Calculated properties

According to r2SCAN+rVV10, CsPbF3(110) with a GaSe(0001) [P6_3/mmc] overlayer has an ideal work of separation of 0.23 J m⁻², a minimum interfacial distance of 3.18 Å and an interfacial dipole of -0.02 eV. At the r2SCAN+rVV10 level, the LiNbO3(11−20)–Rh(001) interface (remark: this method failed a lab check: a work of adhesion's change between two substrates) shows an ideal work of separation of 1.55 J m⁻², an interfacial work of adhesion (bounded above by 2γ of the metal) of 1.55 J m⁻² and a contact angle (CA) of 120 °. At the r2SCAN+rVV10 level, P42/nmc ZrO2(001) on P21/c TaON(100) shows an ideal work of separation of 3.09 J m⁻², a minimum interfacial distance of 2.03 Å and an interfacial dipole of -0.714 eV. At the r2SCAN+rVV10 level, a bilayer of TaNiTe3 (remark: this method failed a lab check: work of separation) shows a W_sep of 0.348 J m⁻². According to r2SCAN+rVV10, Ta(110) on Li-ended LiAlO2(101) (γ-LiAlO2 structure) (remark: this method failed a lab check: a work of adhesion's change between two substrates) has an ideal work of separation of 1.41 J m⁻², an interfacial work of adhesion (bounded above by 2γ of the metal) of 1.41 J m⁻² and a contact angle (CA) of 120 °. According to r2SCAN+rVV10, PrOCl(001) with a NdOCl(001) overlayer has an ideal work of separation of 0.847 J m⁻², a minimum interfacial distance of 3.08 Å and an interfacial dipole of 0.00159 eV. According to r2SCAN+rVV10, Pnma Ni2Si(101) on F-43m GaP(110) (remark: this method failed a lab check: work of separation) has an ideal work of separation of 2.02 J m⁻². At the r2SCAN+rVV10 level, CuScS2(11-20) with a Tb(0001) overlayer (remark: this method failed a lab check: work of separation) shows an ideal work of separation of 2.01 J m⁻². According to r2SCAN+rVV10, a bilayer of BaSbSe2F has a W_sep of 0.335 J m⁻², a tangential interface stiffness (Kt) of 13.1 GPa/nm and an interlayer gap between outermost atomic planes of 3.235 Å. According to r2SCAN+rVV10, the Pd2Si(11−21)–Tl(0001) interface has an ideal work of separation of 1.49 J m⁻², an interfacial work of adhesion (bounded above by 2γ of the metal) of 0.94 J m⁻², a contact angle (CA) of 0 ° and an interface spacing of 2.10 Å. According to r2SCAN+rVV10, hexagonal GaN(10-10) with a Cu2CdSiTe4(103) overlayer has an ideal work of separation of 1.15 J m⁻², a minimum interfacial distance of 1.74 Å and an interfacial dipole of -0.0461 eV. According to r2SCAN+rVV10, KLaS2(10-14) with an Ar(110) overlayer has an ideal work of separation of 0.100 J m⁻², a minimum interfacial distance of 3.39 Å and an interfacial dipole of -0.174 eV.